compound & space group & theory & remark & result & experiment \\
\hline
LaSiO$_{3}$F & P-62c & DFT (r2SCAN) & - & electronic permittivity 3.11; ionic permittivity 8.51; refractive index 1.76; birefringence 0.001; reflectance below the gap 0.076; electronic polarisability 7.78 Å³ per formula unit & - \\
barium calcium tungsten oxide Ba$_{2}$CaWO$_{6}$ & I4/m & hybrid DFT (HSE06) & - & electronic permittivity 3.97; refractive index 1.99; birefringence 0.008; reflectance below the gap 0.110; electronic polarisability 17.6 Å³ per formula unit & - \\
Sc$_{2}$O$_{2}$(SeO$_{3}$) & P2$_{1}$/c & DFT (r2SCAN) & - & electronic permittivity 3.75; ionic permittivity 7.69; refractive index 1.94; birefringence 0.083; reflectance below the gap 0.102; electronic polarisability 12.3 Å³ per formula unit & - \\
Nd$_{3}$SbO$_{7}$ & Cmcm & DFT (r2SCAN) & has imaginary modes & electronic permittivity 4.14; refractive index 2.04; birefringence 0.029; reflectance below the gap 0.116; electronic polarisability 19.3 Å³ per formula unit; highest polar longitudinal frequency 732 cm-1 & - \\
β-Li$_{5}$AlO$_{4}$ & - & DFT (r2SCAN) & - & electronic permittivity 2.66; ionic permittivity 4.30; refractive index 1.63; birefringence 0.029; reflectance below the gap 0.057; electronic polarisability 7.81 Å³ per formula unit & - \\
barium magnesium fluoride Ba$_{6}$Mg$_{7}$F$_{26}$ & Immm & DFT (r2SCAN) & - & electronic permittivity 2.27; ionic permittivity 8.50; refractive index 1.51; birefringence 0.009; reflectance below the gap 0.041; electronic polarisability 37.7 Å³ per formula unit & - \\
TiGe2O6 & C2/c & DFT (r2SCAN) & - & electronic permittivity 3.71; ionic permittivity 6.92; refractive index 1.93; birefringence 0.096; reflectance below the gap 0.100; electronic polarisability 13.1 Å³ per formula unit & - \\
barium zinc fluoride BaZnF$_{4}$ & Cmc2$_{1}$ & hybrid DFT (HSE06) & - & electronic permittivity 2.32; refractive index 1.52; birefringence 0.030; reflectance below the gap 0.043; electronic polarisability 6.48 Å³ per formula unit & refractive index 1.5155 (single crystal, middle principal value, along polar a axis (A21am setting)) \\